Calculated properties

FeCo4Ni8 (C2/m), at 6 GPa
functional: DFT-HSE06
DOS near EF (about ±0.4 eV): 0.336 states/eV per atom
spin polarization around the Fermi energy: -39.82 %
largest local magnetic moment (spin contribution): 3.279 Bohr magnetons

Ba2Ca2As2O (I4/mmm)
functional: SCAN
formation enthalpy: -1.95 eV per atom

Ba5Sr7 (C2/m)
functional: DFT-r2SCAN
single-crystal elastic constant C46: 0.0 GPa

LiCuI2 (I-42d)
functional: r2SCAN+rVV10
average volume per atom: 29.1 A^3/atom

FePt2ScO6 (Cccm)
functional: r2SCAN+U
largest atomic magnetic moment: 3.97 Bohr magnetons
μ_0M_s: 0.00 T
energy advantage of parallel spin alignment over the best alternative arrangement: -8.4 meV per magnetic atom

KBaPuO4 (I4mm)
functional: r2SCAN+U
energy above the convex hull: 0.0 meV/atom
ρ_calc: 6.40 g/cm³

K2OsO4 (C2/m)
functional: DFT-r2SCAN
unsigned on-site spin magnetic moment (Os, w/ SOC): 0.66 Bohr magnetons
unsigned on-site spin magnetic moment (O, w/ SOC): 0.18 Bohr magnetons

Sn3TeSe8 (R-3m)
functional: r2SCAN+rVV10
interband absorption edge: 1.10 eV
solar absorptance of an opaque sample: 62 %
daylight transmission at 10 nm thickness: 42 %
width of the hyperbolic region: 0.00 eV
average interband ε₂ between 800 and 2500 nm: 2.8

MgGaRhO4 (Imma)
functional: DFT-r2SCAN
me*: 0.56 m_0

Ba2Mn2O5 (C2)
functional: DFT-r2SCAN
largest altermagnetic band splitting: 0.15 eV
mean altermagnetic band splitting: 0.033 eV
energy of the lowest non-altermagnetic order relative to the lowest altermagnetic order: 3.1 meV per magnetic atom

potassium triniobate (Cmcm)
functional: revPBE
formation enthalpy: -2.51 eV per atom

Ge5Si3C2 (Imm2), (010) slab, 7.3 Å thick film
functional: DFT-r2SCAN
DOS near EF (about ±0.2 eV): 0.180 states/eV per atom

Zn2Ga4Al5 (P-1)
functional: DFT-r2SCAN
3d orbital population per Zn atom (occupied states): 9.9
EF-referenced center of mass of the occupied Zn 3d partial DOS: -7.90 eV
4s orbital population per Ga atom (occupied states): 1.2
EF-referenced center of mass of the occupied Ga 4s partial DOS: -5.73 eV
4p orbital population per Ga atom (occupied states): 2.1
EF-referenced center of mass of the occupied Ga 4p partial DOS: -4.28 eV

Ba3Pt2Zn2 (Immm)
functional: DFT-r2SCAN
shear modulus: 14.7 GPa
elastic modulus (E): 39.2 GPa
ν: 0.33
ρ_calc: 7.62 g/cm³
bulk modulus of elasticity: 38.3 GPa
universal anisotropic index: 0.45

PtGeTe (P213)
functional: DFT-r2SCAN
calculated spin-orbit-corrected direct band-gap energy: 0.69 eV

ScVPt2Sn2 (Pmn21)
functional: DFT-r2SCAN
principal EFG component Vzz at the Sc site: 0.85 ×10²¹ V/m²
Sc-site field-gradient asymmetry parameter: 0.42
modulus of the scandium nuclear quadrupole coupling e²Qq/h: 4.53 MHz
highest zero-field quadrupole resonance frequency of the Sc nuclei: 0.954 MHz
principal EFG component Vzz at the V site: 1.06 ×10²¹ V/m²
V-site field-gradient asymmetry parameter: 0.85

Pb3SnSe4 (R-3m)
functional: DFT-r2SCAN
lattice constant a: 4.340 angstrom
unit cell dimension c: 42.55 angstrom
ρ_calc: 7.579 g/cm³
average distance from each atom to its closest neighbor: 3.061 angstrom
shortest bond length from Sn to its first coordination sphere: 3.025 angstrom
largest Sn–ligand distance in the first coordination shell: 3.025 angstrom

K2VBr4F2 (I4/mmm)
functional: DFT-HSE06
calculated direct gap Eg^dir: 2.50 eV

CaAg5Ga2 (Immm)
functional: DFT-r2SCAN
4d orbital population per Ag atom (occupied states): 9.8
EF-referenced center of mass of the occupied Ag 4d partial DOS: -5.02 eV
4s orbital population per Ga atom (occupied states): 1.5
EF-referenced center of mass of the occupied Ga 4s partial DOS: -6.48 eV
4p orbital population per Ga atom (occupied states): 2.8
EF-referenced center of mass of the occupied Ga 4p partial DOS: -2.63 eV

KSc4GeS4 (R-3m)
functional: DFT-r2SCAN
surface energy of the most stable facet and termination: 0.56 J m-2
work function Φ for the most stable facet and termination: 2.15 eV

Hf2MnCo3 (R-3m), -1.5% (0001) biaxial strain
functional: DFT-r2SCAN
remark: doubtful
M_orb for the most magnetic atomic species: 0.004 Bohr magnetons
strain energy: 6.983 meV/atom
average in-plane stress (σxx + σyy)/2 (tensile > 0): -5.445 GPa

TiWMnFe (F-43m)
functional: DFT-r2SCAN
ε1 at 633 nm: 13
ε″(633 nm): 42

MgCdAs4 (F222)
functional: DFT-HSE06
remark: doubtful: it includes the strain energy of another functional's geometry
energy relative to the composition-weighted average of CdAs2 and MgAs2 in their I4122 forms: 0.272 meV/atom

AgBiW2O8 (I-4)
functional: DFT-r2SCAN
high-frequency relative permittivity: 5.01
ε_ion: 34.2
refractive index (RI): 2.24
birefringence: 0.077
normal-incidence reflectance below the band gap: 0.146
optical polarizability: 22.1 Å³ per formula unit